{"compound": "monoclinic BaAg(SeO3)2", "space_group": "C2/c", "method": "r2SCAN shifted to the HSE06 gap", "refractive index at 589 nm (along b)": 1.82, "refractive index at 589 nm (at 23° from a)": 2.10, "refractive index at 589 nm (at 40° from c)": 2.25}
{"compound": "tetragonal CaCd2F6", "space_group": "P42/mnm", "method": "r2SCAN shifted to the HSE06 gap", "refractive index at 589 nm (across c)": 1.48, "refractive index at 589 nm (along c)": 1.51}
{"compound": "monoclinic HgAl4O7", "space_group": "C2/c", "method": "r2SCAN shifted to the HSE06 gap", "refractive index at 589 nm (at 20° from a)": 1.71, "refractive index at 589 nm (along b)": 1.73, "refractive index at 589 nm (at 36° from c)": 1.77}
{"compound": "γ-germanium telluride", "system": "at p = 2 GPa", "method": "DFT (LDA)", "remark": "doubtful", "refractive index at 589 nm": 2.717, "expt.": "GeTe (R3m) at ambient pressure: refractive index = 6 (polycrystal, 298 K, zero-frequency limit, electronic part only)"}
{"compound": "tetragonal ScNpMoO6", "space_group": "P42nm", "method": "r2SCAN shifted to the HSE06 gap", "refractive index at 589 nm (across c)": 3.34, "refractive index at 589 nm (along c)": 3.48}
{"compound": "tetragonal Fe2PaWO8", "space_group": "I-4m2", "method": "r2SCAN+U shifted to the HSE06 gap", "refractive index at 589 nm (across c)": 2.43, "refractive index at 589 nm (along c)": 2.48}
{"compound": "CaMoO3", "space_group": "C2/c", "method": "r2SCAN+U shifted to the HSE06 gap", "refractive index at 589 nm (at 6° from b)": 1.53, "refractive index at 589 nm (at 55° from c)": 1.40, "refractive index at 589 nm (at 35° from a)": 2.16}
{"compound": "trigonal DyErAg2O4", "space_group": "P-3m1", "method": "r2SCAN shifted to the HSE06 gap", "refractive index at 589 nm (across c)": 2.17, "refractive index at 589 nm (along c)": 2.07}
{"compound": "tetragonal GdYCu2O2Se2", "space_group": "P4mm", "method": "r2SCAN shifted to the HSE06 gap", "refractive index at 589 nm (across c)": 2.85, "refractive index at 589 nm (along c)": 2.71}
{"compound": "tetragonal LiCuU2O2Se2", "space_group": "P-4m2", "method": "r2SCAN shifted to the HSE06 gap", "refractive index at 589 nm (across c)": 2.67, "refractive index at 589 nm (along c)": 2.72}
{"compound": "monoclinic Pb2Br3F", "space_group": "C2/m", "method": "r2SCAN+rVV10 shifted to the HSE06 gap", "refractive index at 589 nm (along b)": 2.23, "refractive index at 589 nm (at 13° from c)": 2.24, "refractive index at 589 nm (at 39° from a)": 2.25}
{"compound": "orthorhombic Sr3AlP3", "space_group": "Pnma", "method": "r2SCAN+rVV10 shifted to the HSE06 gap", "refractive index at 589 nm (along a)": 3.11, "refractive index at 589 nm (along b)": 3.26, "refractive index at 589 nm (along c)": 3.12}
{"compound": "C7H5NO5Sr", "space_group": "P-1", "method": "r2SCAN+rVV10 shifted to the HSE06 gap", "refractive index at 589 nm (at 41° from a)": 1.55, "refractive index at 589 nm (at 37° from b)": 1.93, "refractive index at 589 nm (at 36° from c)": 1.97}
{"compound": "C10H17NO3S", "space_group": "P-1", "method": "r2SCAN+rVV10 shifted to the HSE06 gap", "refractive index at 589 nm (at 23° from b)": 1.58, "refractive index at 589 nm (at 31° from a)": 1.76, "refractive index at 589 nm (at 19° from c)": 1.80}
{"compound": "Na2SrPuO4", "space_group": "P2/m", "method": "r2SCAN shifted to the HSE06 gap", "refractive index at 589 nm (at 41° from a)": 1.76, "refractive index at 589 nm (along b)": 1.90, "refractive index at 589 nm (at 20° from c)": 1.95}
{"compound": "triclinic C32H36N2", "space_group": "P-1", "method": "r2SCAN+rVV10 shifted to the HSE06 gap", "refractive index at 589 nm (at 51° from b)": 1.60, "refractive index at 589 nm (at 28° from c)": 1.91, "refractive index at 589 nm (at 37° from a)": 3.11}
{"compound": "Ni6OF11", "space_group": "Amm2", "method": "r2SCAN+U shifted to the HSE06 gap", "refractive index at 589 nm (along a)": 1.68, "refractive index at 589 nm (along b)": 1.58, "refractive index at 589 nm (along c)": 1.72}
{"compound": "orthorhombic lead iodate", "space_group": "Pbcn", "method": "r2SCAN+rVV10 shifted to the HSE06 gap", "refractive index at 589 nm (along a)": 2.23, "refractive index at 589 nm (along b)": 2.28, "refractive index at 589 nm (along c)": 2.25}
{"compound": "Hf3Ni4Bi2Sb2", "space_group": "I-42m", "method": "r2SCAN shifted to the HSE06 gap", "refractive index at 589 nm (across c)": 5.09, "refractive index at 589 nm (along c)": 5.08}
{"compound": "rhombohedral MnGe3I8", "space_group": "R-3m", "method": "r2SCAN+U+rVV10 shifted to the HSE06 gap", "refractive index at 589 nm (across c)": 2.93, "refractive index at 589 nm (along c)": 2.74}
{"compound": "monoclinic SrHoAgTe3", "space_group": "P21/m", "method": "r2SCAN+rVV10 shifted to the HSE06 gap", "refractive index at 589 nm (at 18° from c)": 3.13, "refractive index at 589 nm (at 32° from a)": 3.19, "refractive index at 589 nm (along b)": 3.22}
{"compound": "Cs5CuPoO2", "space_group": "P4/mmm", "method": "r2SCAN+rVV10 shifted to the HSE06 gap", "refractive index at 589 nm (across c)": 1.99, "refractive index at 589 nm (along c)": 2.06}
{"compound": "monoclinic CsAgCrCl6", "space_group": "C2", "method": "r2SCAN+U+rVV10 shifted to the HSE06 gap", "refractive index at 589 nm (at 32° from c)": 1.78, "refractive index at 589 nm (at 35° from a)": 2.09, "refractive index at 589 nm (along b)": 2.57}
{"compound": "trigonal RbPbAsCl6", "space_group": "P312", "method": "r2SCAN+rVV10 shifted to the HSE06 gap", "refractive index at 589 nm (across c)": 2.02, "refractive index at 589 nm (along c)": 1.97}